* ordered K0.5Li0.5NpTe2 (space group Cmcm): r2SCAN+rVV10 crystal binding energy relative to isolated atoms 4.15 eV atom⁻¹, ρ 6.34 g/cm3
* Ce3AlTiS7 (space group P63): r²SCAN crystal binding energy relative to isolated atoms 5.48 eV atom⁻¹, ρ 4.40 g/cm3
* CeYbAgTe3 (space group Cmcm): r2SCAN+rVV10 crystal binding energy relative to isolated atoms 4.18 eV atom⁻¹, ρ 7.35 g/cm3, heat of formation with spin-orbit effects included -1.292 eV atom⁻¹
* Zn2GeO4 (zinc germanate) (space group I-42m): AFQMC crystal binding energy relative to isolated atoms 4.303 eV atom⁻¹
* La4YIn (space group P21/m): r²SCAN crystal binding energy relative to isolated atoms 3.91 eV atom⁻¹, ρ 6.28 g/cm3
* CaLa2Y2 (space group P4/mbm): r²SCAN crystal binding energy relative to isolated atoms 3.54 eV atom⁻¹, ρ 4.46 g/cm3
* Ba2Sr13 (space group P-1): r²SCAN crystal binding energy relative to isolated atoms 1.81 eV atom⁻¹, ρ 2.76 g/cm3
* BaSrAg (space group C2/m): r²SCAN crystal binding energy relative to isolated atoms 2.41 eV atom⁻¹, ρ 4.26 g/cm3
* K4PaU3Se8 (space group R-3m): r2SCAN+rVV10 crystal binding energy relative to isolated atoms 4.74 eV atom⁻¹, ρ 6.08 g/cm3, heat of formation with spin-orbit effects included -1.590 eV atom⁻¹
* ordered Ba0.375Sr0.625 (space group Cmmm): r²SCAN crystal binding energy relative to isolated atoms 1.88 eV atom⁻¹, ρ 2.97 g/cm3
* MgSiN2 (magnesium silicon nitride) (space group R3m): AFQMC crystal binding energy relative to isolated atoms 4.981 eV atom⁻¹
* Sr4Ca3 (space group I4/mmm): r²SCAN crystal binding energy relative to isolated atoms 1.89 eV atom⁻¹, ρ 2.21 g/cm3
* Cs (space group I41/amd): r²SCAN crystal binding energy relative to isolated atoms 0.63 eV atom⁻¹, ρ 1.75 g/cm3; vs experiment: Cs (Im-3m): density = 1.8785 g/cm³ (288 K); Cs (bcc, Im-3m): cohesive energy = 0.804 eV per atom